Calculated properties

Formula; Space group; Case; Theory; Remark; Result
Y₆NiSb₂; P6̄2m, #189; -; r2SCAN+rVV10; -; "magnitude of the spin contribution to the nickel magnetic moment in the presence of SOC 0.22 μB; total spin moment (SOC included) 4.52 μB per formula unit"
Y₃Sc₂InN₆; C2/m, #12; uniaxially strained by +3.6% along [010], zero transverse strain; PBEsol; -; "elastic strain energy 15.32 meV per atom; applied uniaxial stress (σ > 0 for tension) 9.716 GPa"
CsMg4PAs2; P4/mmm; -2% biaxial strain in the (100) plane; PBEsol; -; cell volume per atom 25 Å³/atom
Sr₂CaO₃; P3̄m1, #164; -; r2SCAN; -; "one-dimensional r.m.s. amplitude of vibration of strontium atoms at 298 K 0.074 Å; one-dimensional r.m.s. amplitude of vibration of calcium atoms at 298 K 0.079 Å; one-dimensional r.m.s. amplitude of vibration of oxygen atoms at 298 K 0.084 Å"
niobium oxydibromide; P1̄, #2; atomically thin sheet, 2-layer stack; r2SCAN; doubtful; directionally averaged hole effective mass (harmonic mean) 5.411 mₑ
Sr₁₃Al₆Si₈O; C2/m, #12; -; HSE06; -; theoretical VBM–CBM gap 0.0 eV
Ca₃Au₂Bi; Pnma, #62; -; r2SCAN+rVV10; -; "mass density 7.36 g/cm3; E_hull (compound itself excluded from the hull) 62 meV per atom; atomization energy per atom 3.66 eV/atom; Fermi-level density of states 0.41 per eV per atom"
LuV2; P6/mmm; -; r2SCAN; -; E_f 0.4 eV/atom